Simulation summary

GaNaSbH [P3m1] was studied in PBEsol (remark: doubtful), where its average electronic part of the relative permittivity equals 10.72 and its directionally averaged long-wavelength refractive index equals 3.274.